First-principles data

compound & symmetry & method & molar heat capacity at constant volume at 50 K [J/(mol K)] & molar heat capacity at constant volume at 100 K [J/(mol K)] & molar heat capacity at constant volume at 200 K [J/(mol K)] & molar heat capacity at constant volume at 298 K [J/(mol K)] & molar heat capacity at constant volume at 600 K [J/(mol K)] & molar heat capacity at constant volume at 1000 K [J/(mol K)] \\
\hline
Bi$_{2}$IrO$_{6}$ & Pc & DFT-r2SCAN & 43.2 & 89.1 & 151.2 & 181.8 & 211.5 & 219.6 \\
ZnTiTeO$_{6}$ & P$\bar{3}$1c & DFT-r2SCAN & 24.3 & 62.1 & 126.0 & 164.7 & 205.2 & 216.9 \\
La$_{2}$O$_{2}$Te & I4/mmm & DFT-r2SCAN & 37.5 & 68.5 & 99.0 & 111.0 & 121.0 & 123.5 \\
(C$_{4}$H$_{8}$N$_{10}$)Cl$_{2}$·2H$_{2}$O & P$\bar{1}$ & r2SCAN+rVV10 & 72 & 147 & 246 & 324 & 489 & 594 \\
CaMg2MnS4 & I4/mmm & DFT-r2SCAN & 38.4 & 108.0 & 166.4 & 183.2 & 195.2 & 197.6 \\
Ba6Mg7F26 & Immm & DFT-r2SCAN & 176 & 421 & 714 & 835 & 932 & 959 \\
HoTl & Pm-3m & DFT-r2SCAN & 34.8 & 45.2 & 48.6 & 49.4 & 49.8 & 49.8 \\
Al4GeO8 & C2/m & DFT-r2SCAN & 9 & 48 & 144 & 208 & 285 & 309 \\
GaCrSnO$_{6}$ & P4$_{2}$nm & r2SCAN+U & 17.1 & 56.7 & 126.0 & 165.6 & 206.1 & 217.8 \\
SrHgGeSe$_{4}$ & Ama2 & r2SCAN+rVV10 & 79.1 & 128.8 & 159.6 & 167.3 & 172.9 & 173.6 \\
KPO$_{2}$NH & R$\bar{3}$ & DFT-r2SCAN & 20.4 & 43.2 & 70.2 & 88.8 & 118.8 & 133.2 \\
RbCeTe2 & R-3m & r2SCAN+rVV10 & 60.4 & 86.4 & 96.0 & 98.0 & 99.2 & 99.6 \\
BaRu(AsO$_{4}$)$_{2}$ & P$\bar{3}$ & DFT-r2SCAN & 50 & 106 & 179 & 221 & 272 & 289 \\
SrSi2 & P4332 & DFT-r2SCAN & 18.6 & 40.2 & 60.6 & 67.5 & 72.9 & 74.1 \\
BaSrCu$_{2}$S$_{2}$F$_{2}$ & P4mm & DFT-r2SCAN & 64.8 & 124.8 & 172.8 & 186.4 & 196.0 & 198.4 \\
La$_{2}$ZnTi$_{2}$O$_{8}$ & P$\bar{4}$m2 & DFT-r2SCAN & 39 & 112 & 209 & 256 & 303 & 316 \\